First-principles data

With r²SCAN, we obtain for Sc3Ni8Sn (space group R3m) a Sc 3d contribution to N(EF) in states per eV per Sc atom of 0.56, a Ni 3d contribution to N(EF) in states per eV per Ni atom of 0.73, a Sn 5s contribution to N(EF) in states per eV per Sn atom of 0.061 and a Sn 5p contribution to N(EF) in states per eV per Sn atom of 0.64.